Ca1 K2 Te4 U1 (P2/m, #10)
functional: r2SCAN+rVV10
volume: 36.0 Å³ per atom

potassium gallium hydride (Pnma, #62), hydrogen interstitial
functional: DFT-HSE06
transition level above valence band (+1/-1): 4.11 eV
transition level below conduction band (+1/-1): 2.13 eV